- Tl2CoCr2Se6 [C2/m]: DFT-r2SCAN partial DOS of Tl 6s states at E<sub>F</sub> per eV and Tl atom 0.091, partial DOS of Tl 6p states at E<sub>F</sub> per eV and Tl atom 0.029, partial DOS of Co 3d states at E<sub>F</sub> per eV and Co atom 0.42, partial DOS of Cr 3d states at E<sub>F</sub> per eV and Cr atom 0.17, partial DOS of Se 4p states at E<sub>F</sub> per eV and Se atom 0.40
- hexagonal LiMnBO<sub>3</sub>: r²SCAN+U bulk elastic modulus 103 GPa